DFT results

With a dielectric-dependent hybrid with spin–orbit coupling, we obtain for the LaIn0.25Sc0.75O3/LaScO3 heterojunction, coherently strained to (001)-oriented GdScO3 (remark: this method failed a lab check: barrier for electrons) a conduction band discontinuity ΔE_c (positive if higher in LaScO3) of -0.319 eV. With HSE06 with spin–orbit coupling, we obtain for the In0.5625Al0.4375As0.75P0.25/InP0.8125As0.1875 heterojunction, coherently strained to (001)-oriented InP a conduction band discontinuity ΔE_c (positive if higher in InP0.8125As0.1875) of -0.330 eV, a valence band discontinuity ΔE_v (positive if higher in In0.5625Al0.4375As0.75P0.25) of 0.016 eV, a computed E_g(In0.5625Al0.4375As0.75P0.25) of 1.480 eV and a computed E_g(InP0.8125As0.1875) of 1.166 eV.